r2SCAN gives the (0001) surface of K2B3C13 (space group #191) an adsorption energy of whole H2 in r2SCAN of -0.15 eV.